When YbSiN2 (P21/c) is calculated with r²SCAN, the electron effective mass at 3° from the a axis is 0.43 mₑ, the me* at 3° from the ab-plane normal is 0.46 mₑ and the b-axis electron effective mass is 0.48 mₑ. We ran r2SCAN+U on vanadium oxide (V9O22) (P21) and found that its b-axis electron effective mass is 10 mₑ. We ran r2SCAN+U on BaV(BO3)2 (R-3) and found that its me* (∥ ab) is 1.9 mₑ and its electron m* (∥ c) is 4.1 mₑ. We ran r2SCAN+U on strontium tungsten molybdenum oxide (Sr2WMoO6) (P21/c) and found that its me* at 4° from the ab-plane normal is 1.7 mₑ, its b-axis electron effective mass is 5.2 mₑ and its electron effective mass at 4° from the a axis is 5.8 mₑ. We ran r2SCAN+rVV10 on Cs2KHTe (P4/mmm) and found that its me* (∥ ab) is 0.45 mₑ and its electron m* (∥ c) is 0.49 mₑ. When silver cobalt fluoride (Ag7CoF12) (P-1) is calculated with r2SCAN+U, the electron effective mass along a direction 13° from [001] is 0.72 mₑ, the me* at 24° from the (010) plane normal is 2.8 mₑ and the effective electron mass along a* is 32 mₑ. When silver nickel manganese oxide (Ag2NiMnO4) (P2/m) is calculated with r2SCAN+U, the b-axis electron effective mass is 0.67 mₑ, the effective electron mass at 4° to the [10−1] direction is 1.4 mₑ and the effective electron mass at 8° to the [101] direction is 1.6 mₑ. When C17H11NdO11 (P-1) is calculated with r2SCAN+rVV10, the effective electron mass at 9° to the [11−1] direction is 8.3 mₑ, the effective electron mass at 19° to the [1−1−1] direction is 9.1 mₑ and the electron effective mass at 24° from the a axis is 21 mₑ.